{"formula": "V2MoRu3", "sg": "P4/mmm", "xc": "HSE06", "calculated band gap Eg [eV]": 0.0}
{"formula": "monoclinic K2MnRh2S6", "sg": "C2/m", "xc": "r2SCAN", "Curie-Weiss temperature θCW [K]": -15}
{"formula": "orthorhombic AgPdSbSe3", "sg": "P212121", "xc": "r2SCAN+rVV10", "principal EFG component Vzz at the Ag site [×10²¹ V/m²]": -6.08, "quadrupole asymmetry parameter for silver": 0.13, "principal EFG component Vzz at the Sb site [×10²¹ V/m²]": -17.2, "quadrupole asymmetry parameter for antimony": 0.50, "magnitude of the Sb quadrupole coupling constant [MHz]": 226, "highest zero-field quadrupole resonance frequency of the Sb nuclei [MHz]": 65.0}
{"formula": "monoclinic AuCu6Sn5", "sg": "Pm", "case": "neutral Cu vacancy (V_Cu) (next to 2 Cu and 6 Sn), 24-atom cell, chemical potentials of the pure elements", "xc": "r2SCAN+rVV10+SOC", "remark": "doubtful: it includes the strain energy of another functional's geometry", "E_form [eV]": 0.6}
{"formula": "tetragonal Ti3Ru2Pt", "sg": "P4/mmm", "xc": "r2SCAN", "CIELAB lightness L*": 77, "CIELAB a* (+ red, − green)": 1, "b*": -3, "chroma in the CIE L*a*b* colour space": 3}
{"formula": "fcc Au(110)/cubic GaAs(110) interface", "xc": "r2SCAN+rVV10", "remark": "this method failed a lab check: work of separation", "interface separation energy [J/m²]": 1.32}
{"formula": "rhombohedral ordered PbSe0.5S0.5", "sg": "R-3m", "xc": "r2SCAN+rVV10 shifted to the HSE06 gap", "static index of refraction (electronic only)": 3.90, "optical permittivity ε_opt": 15.2, "refractive index at 589 nm": 4.95, "optical birefringence (λ → ∞)": 0.001, "birefringence at 589 nm": 0.043, "direct absorption onset at α = 1 μm⁻¹ [eV]": 0.94}
{"formula": "L12 ThRh3(111)/trigonal Sc2C(0001) interface", "xc": "r2SCAN+rVV10", "interface separation energy [J/m²]": 3.32, "shortest film–substrate distance [Å]": 2.63, "ΔΦ (ThRh3 relative to Sc2C) [eV]": -0.31}
{"formula": "Tl3Nd2YTe6", "sg": "C2/m", "xc": "r2SCAN+rVV10", "⟨q_Bader⟩(Tl) [e]": 0.50, "⟨q_Bader⟩(Nd) [e]": 1.75, "⟨q_Bader⟩(Y) [e]": 1.85, "⟨q_Bader⟩(Te) [e]": -1.14}
{"formula": "Cu2HgGeSeS3", "sg": "Cm", "case": "(11-1) surface, ending in half a plane of Hg over S and Cu, from the bulk band edges", "xc": "HSE06", "CBM depth below vacuum [eV]": 4.6}
{"formula": "CoPt5Cu4", "sg": "P4/mmm", "xc": "r2SCAN", "shear modulus G [GPa]": 73.8, "Young's modulus (Y) [GPa]": 199, "Poisson's ratio σ": 0.35, "crystal density [g/cm3]": 15.9, "bulk modulus −V(∂P/∂V) [GPa]": 213, "elastic anisotropy index Aᵁ": 0.89}
{"formula": "NiIr3B3", "sg": "R-3", "xc": "r2SCAN", "11 component of the elastic stiffness tensor in Voigt notation [GPa]": 383, "12 component of the elastic stiffness tensor in Voigt notation [GPa]": 242, "13 component of the elastic stiffness tensor in Voigt notation [GPa]": 195, "33 component of the elastic stiffness tensor in Voigt notation [GPa]": 316, "44 component of the elastic stiffness tensor in Voigt notation [GPa]": 104, "14 component of the elastic stiffness tensor in Voigt notation [GPa]": 6.3}